Hf$_2$RuZn in Fm$\bar{3}$m, #225
functional: r²SCAN
unit-cell volume (Z = 4): 278.9 Å³
volume per atom: 17.43 Å³

CaPtSi in P21/c
functional: r²SCAN
unit-cell volume: 238.6 Å³
number of atoms in the cell: 12

WNbC in R3m
functional: optB88-vdW
unit-cell volume (hexagonal axes): 119.8 Å³
number of formula units Z: 3

Ag$_5$Ta in P$\bar{6}$2m, #189
functional: BEEF-vdW
unit-cell volume (6 atoms): 108.5 Å³

CuLiSe$_4$SnSr in I$\bar{4}$, #82
functional: r2SCAN+rVV10
unit-cell volume: 397.9 Å³
number of atoms in the cell: 16
volume per atom: 24.87 Å³

Co$_2$Cu$_7$ in P$\bar{3}$1m, #162
functional: PBEsol
unit-cell volume: 99.84 Å³
number of atoms in the cell: 9
volume per atom: 11.09 Å³

PtTa$_5$W$_4$ in P4/mmm, #123
functional: EAM (force field)
unit-cell volume (Z = 1): 169.0 Å³

Ba$_2$BiI in P4/mmm, #123
functional: PBEsol
unit-cell volume (Z = 1): 172.4 Å³